Calculated properties

Calculations on the Hf-W compound HfW3 (P4/mmm, no. 123) with PET-OMAD-S (machine-learned potential) yield a unit cell volume of 66.34 Å³ and a number of formula units Z of 1.

With r²SCAN, we obtain for Cu2TaNbO6 (copper tantalum niobium oxide) (C2/m, no. 12) a conventional cell volume of 551.0 Å³ and a number of atoms in the cell of 40.

With LDA, we obtain for Li8GeO6 (P63cm, no. 185) a cell volume (30 atoms) of 263.9 Å³.

Calculations on Bi2Sn2O5 (bismuth tin oxide) (P21, no. 4) with r2SCAN+rVV10 yield a volume of the unit cell of 1197 Å³ and a number of formula units Z of 8.

With PET-OMat-S (machine-learned potential), we obtain for Ti5Te4 (titanium telluride) (I4/m, no. 87) a cell volume of 392.6 Å³ and a number of atoms in the cell of 18.

Calculations on Ti3N2O (C2/m, no. 12) with r²SCAN yield a unit cell volume of 230.7 Å³, a number of formula units Z of 4 and a volume per atom of 9.614 Å³.

With LDA, we obtain for TaNbW2As8 (tantalum niobium tungsten arsenide) (Cm, no. 8) a volume of the conventional unit cell of 411.2 Å³ and a number of formula units Z of 2.

Calculations on BiIn3Te6 (bismuth indium telluride) (P-31c, no. 163) with r2SCAN+rVV10 yield a volume of the unit cell (Z = 2) of 898.8 Å³ and a volume per atom of 44.94 Å³.